Calculated properties

triclinic Tl₃UCl₇ (P1) by r2SCAN+U -> valence band effective density of states Nv at 300 K 9.2e+19 cm^-3, spacing between the uppermost valence band and the next one of like spin 0.06 eV, absolute energy difference between the majority- and minority-spin VBMs 0.61 eV